DFT results

compound, symmetry, experimental value, theory, result
LaRh2Si2, P4/nmm, -, r²SCAN, hull distance 46 meV/atom; cohesive energy of the solid 5.91 eV/atom; N(EF) 0.60 per eV per atom; γ_band 7.10 mJ/(mol K²); crystal density 7.59 g/cm^3
HfRh, Pmma, "HfRh (phase not stated): Sommerfeld coefficient = 2.5 mJ/(mol K²) (annealed 2 h at 1300 C, low-temperature specific heat)", PBEsol+DMFT, electronic specific heat coefficient Cel/T 4.040 mJ/(mol K²)
Ag12Al3Sn, P4/mmm, -, r²SCAN, hull distance 58 meV/atom; cohesive energy of the solid 3.03 eV/atom; N(EF) 0.31 per eV per atom; γ_band 11.7 mJ/(mol K²); crystal density 9.01 g/cm^3; spin-orbit-corrected formation energy per atom -0.001 eV/atom
ordered Ba0.5Sr0.5ZnGe, P-3m1, -, r²SCAN, hull distance 0.0 meV/atom; cohesive energy of the solid 3.04 eV/atom; N(EF) 0.18 per eV per atom; γ_band 1.26 mJ/(mol K²); crystal density 5.34 g/cm^3